DFT results

Q: What does r²SCAN give for NiRuIrPt in P4mm?
A: The Fermi-level density of states is 0.90 per eV per atom.

Task: estimate the r²SCAN result for Hf5Mn4Pt in P4/mmm.
Answer: Fermi-level density of states 0.77 per eV per atom

Q: What does r²SCAN give for monoclinic RuLaCa₂C₄ in No. 12?
A: The Fermi-level density of states is 0.34 per eV per atom.

Q: What does r2SCAN+U+rVV10 give for orthorhombic CuAg₂NaCl₅ in No. 36?
A: The Fermi-level density of states is 0.28 per eV per atom.

Q: What does r2SCAN+rVV10 give for tetragonal Sc₂K₂Sb₂O in No. 139?
A: The Fermi-level density of states is 0.016 per eV per atom.

Q: What does r²SCAN give for CuAuSb3 in P-6c2?
A: The Fermi-level density of states is 0.41 per eV per atom.

Q: What does r²SCAN give for tetragonal CuYSi in No. 109?
A: The Fermi-level density of states is 0.58 per eV per atom.

Q: What does r²SCAN give for tetragonal CuPt₂Nb in No. 139?
A: The Fermi-level density of states is 0.41 per eV per atom.